DFT results

formula	space group	functional	result
PrAlO3	R-3c	r2SCAN	rms displacement of Pr along c at 298 K 0.064 Å; 298 K rms displacement ⟨u_⊥c²⟩^(1/2) of praseodymium atoms 0.062 Å; rms displacement of Al along c at 298 K 0.054 Å; 298 K rms displacement ⟨u_⊥c²⟩^(1/2) of aluminum atoms 0.055 Å; rms displacement of O along c at 298 K 0.075 Å; 298 K rms displacement ⟨u_⊥c²⟩^(1/2) of oxygen atoms 0.071 Å
Ca3Si2As4	C2/c	r2SCAN	Ca a-axis RMS displacement at 298 K 0.103 Å; u_rms(Ca) along b at 298 K 0.102 Å; rms displacement of Ca along c at 298 K 0.104 Å; Si a-axis RMS displacement at 298 K 0.085 Å; u_rms(Si) along b at 298 K 0.087 Å; rms displacement of Si along c at 298 K 0.089 Å
Na2WTe4O12	C2/c, monoclinic	r2SCAN	Na a-axis RMS displacement at 298 K 0.117 Å; u_rms(Na) along b at 298 K 0.122 Å; rms displacement of Na along c at 298 K 0.154 Å; W a-axis RMS displacement at 298 K 0.091 Å; u_rms(W) along b at 298 K 0.080 Å; rms displacement of W along c at 298 K 0.096 Å
Ca2La3Sb3O14	R-3m, rhombohedral	r2SCAN	rms displacement of Ca along c at 298 K 0.070 Å; 298 K rms displacement ⟨u_⊥c²⟩^(1/2) of calcium atoms 0.104 Å; rms displacement of La along c at 298 K 0.087 Å; 298 K rms displacement ⟨u_⊥c²⟩^(1/2) of lanthanum atoms 0.063 Å; rms displacement of Sb along c at 298 K 0.052 Å; 298 K rms displacement ⟨u_⊥c²⟩^(1/2) of antimony atoms 0.053 Å